DFT results

[GGA-PBEsol] GaB2PAs2 in P3m1, no. 156: unit cell volume (Z = 1) = 93.78 Å³
[PET-OMAD-S (machine-learned potential)] LiTiPtAl in P4/nmm, no. 129: unit cell volume = 118.1 Å³, number of atoms in the cell = 8